RbNaAl<sub>2</sub>Si<sub>2</sub> (rubidium sodium aluminum silicide) (space group P4mm)
functional: PET-OMat-S (machine-learned potential)
formation energy per atom: -0.07 eV atom⁻¹